formula & symmetry & theory & remark & frequency ω of the phonon with the highest infrared intensity [cm⁻¹] \\
\hline
Cs2SrH2F2 & I4/mmm & r2SCAN+rVV10 & with a line 100% as strong at 364 cm⁻¹ & 1210 \\